DFT results

We ran HISS on Mg2Hg2S2SeTe in Cm and found that its energy of mixing ΔE_mix (reference states: Hg4S2SeTe and Mg4S2SeTe, both in space group Cm) is 10.98 meV/atom.